DFT results

Compound	Space group	Functional	Result
cadmium metastannate	#161	TM	cell volume (hexagonal axes) 377.5 Å³; number of formula units Z 6; volume per atom 12.58 Å³
Zn$_{2}$GeS$_{4}$	#121	r²SCAN	cell volume 297.4 Å³; number of formula units Z 2
K2PtCl6-type rubidium hexachlorotellurate	-	LDA	cell volume 957.7 Å³; number of atoms in the cell 36
Rh$_{2}$HfIn	#139	r²SCAN	cell volume (8 atoms) 133.0 Å³
indium monosulfide	#12	PBE	cell volume 730.1 Å³; number of atoms in the cell 24
defect chalcopyrite cadmium gallium selenide	-	PET-OMat-S (machine-learned potential)	cell volume (14 atoms) 379.7 Å³
CsHBr$_{2}$	#140	PET-OMAD-S+D3(BJ) (machine-learned potential)	cell volume 499.7 Å³; number of atoms in the cell 16; volume per atom 31.23 Å³
LaCdAsO	R-3m	r²SCAN	cell volume (hexagonal axes, Z = 6) 515.3 Å³; volume per atom 21.47 Å³